Simulation summary

We ran rev-vdW-DF2 on Na2La2AsCl5 (I4/mmm) and found that its conventional cell volume is 630.0 Å³ and its number of formula units Z is 2. We ran PBE on TiMo (R-3m) and found that its conventional cell volume (hexagonal axes) is 97.88 Å³ and its number of atoms in the cell is 6. When BeBP₃O₁₀ (P2₁) is calculated with r²SCAN+rVV10, the conventional cell volume is 423.3 Å³ and the number of formula units Z is 2. When Si5H6Cl8 (Cm) is calculated with r²SCAN+D4, the conventional cell volume is 888.8 Å³ and the number of atoms in the cell is 38. We ran MACE-MPA-0 (machine-learned potential) on Hf₄Co₂NiPt (Pm) and found that its conventional cell volume is 134.7 Å³ and its number of formula units Z is 1. When Sr5Sn2As6 (Pbam) is calculated with r²SCAN+rVV10, the conventional cell volume (Z = 2) is 748.5 Å³. We ran r2SCAN on CrTiN₂ (R-3m) and found that its conventional cell volume (hexagonal axes) is 110.0 Å³ and its number of formula units Z is 3. We ran r²SCAN+rVV10 on YAgGa (C2/m) and found that its conventional cell volume (Z = 4) is 248.7 Å³ and its volume per atom is 20.72 Å³.